formula  symmetry  measured  theory  result
NaCaMgFeSi4O12  C2  -  r2SCAN+U  energy above hull 0.0 meV/atom; density 3.42 g/cm³
C20H13BrO5  P-1  -  r2SCAN+rVV10  energy above hull 295 meV/atom; cohesive energy 5.30 eV/atom; density 1.80 g/cm³
KHgRhCl6  P-31c  -  r2SCAN+rVV10  energy above hull 32 meV/atom; cohesive energy 2.90 eV/atom; density 3.78 g/cm³; formation energy with spin-orbit coupling -1.191 eV/atom
CsZnScS3  Cmcm  -  r2SCAN+rVV10  energy above hull 0.0 meV/atom; cohesive energy 4.35 eV/atom; density 3.82 g/cm³
RbKCeCl6  P-31c  -  r2SCAN+rVV10  energy above hull 40 meV/atom; cohesive energy 3.87 eV/atom; density 2.53 g/cm³
LiCrP2O7  P2_1  density 3.09 g/cm³ (calculated from X-ray cell, X-ray diffraction)  r2SCAN+U  energy above hull 0.0 meV/atom; density 3.07 g/cm³
MgCrSnCl6  Cc  -  r2SCAN+U+rVV10  energy above hull 34 meV/atom; density 3.06 g/cm³; formation energy with spin-orbit coupling -1.510 eV/atom
ZnScInTe3  Cmcm  -  r2SCAN+rVV10  energy above hull 40 meV/atom; cohesive energy 3.49 eV/atom; density 5.86 g/cm³; formation energy with spin-orbit coupling -0.802 eV/atom
ZnIn2TeSe3  P1  -  r2SCAN+rVV10  energy above hull 9 meV/atom; cohesive energy 3.17 eV/atom; density 5.49 g/cm³; formation energy with spin-orbit coupling -0.660 eV/atom
LiInPaSe3  P21/m  -  r2SCAN+rVV10  energy above hull 96 meV/atom; cohesive energy 4.40 eV/atom; density 5.84 g/cm³; formation energy with spin-orbit coupling -1.188 eV/atom
Rb2CrF5  Pnma  -  r2SCAN+U  energy above hull 0.0 meV/atom; density 4.09 g/cm³
BaSiSe3  C2/m  -  r2SCAN+rVV10  energy above hull 22 meV/atom; cohesive energy 4.36 eV/atom; density 4.72 g/cm³
Na2BaCeCl8  P2/m  -  r2SCAN+rVV10  energy above hull 65 meV/atom; cohesive energy 3.98 eV/atom; density 3.11 g/cm³
La2SnO2Se3  Pnma  -  r²SCAN  energy above hull 0.0 meV/atom; cohesive energy 5.34 eV/atom; density 6.15 g/cm³; formation energy with spin-orbit coupling -2.293 eV/atom
Na3AlB4O9  P2_1/m  -  r²SCAN  energy above hull 0.0 meV/atom; cohesive energy 5.99 eV/atom; density 2.63 g/cm³
C14H12BrF3O2  P2_1  -  r2SCAN+rVV10  energy above hull 236 meV/atom; cohesive energy 4.91 eV/atom; density 1.75 g/cm³